compound; theory; remark; calculated bandgap (slab calculation) [eV]
a-SiO₂/largely crystalline HfO₂ with a mixed TiO_x–UO_x layer (50% Ti, 50% U); r2SCAN with HSE06's opening; a learned potential made the glass; 2.845
amorphous SiO2/largely crystalline HfO2 with an oxide layer of 75% Ca and 25% Zr; r2SCAN with HSE06's opening; a learned potential made the glass; 4.996